Computed values

r2SCAN+D3(BJ) predicts that C12H24As2Te2 (No. 2) has a mass density of 2.261 g/cc, a mean nearest-neighbour distance of 1.199 Å, a lattice parameter along the a axis of 4.658 Å, a b-axis length of 6.871 Å, a length of lattice vector c of 13.59 Å and an average distance from the As site to its first coordination shell of 1.529 Å.
r²SCAN gives Ca24Hf3IrO32 (No. 221) a mass density of 4.26 g/cc, an energy relative to competing phases of 15 meV/atom and a cohesive energy of 5.99 eV/atom.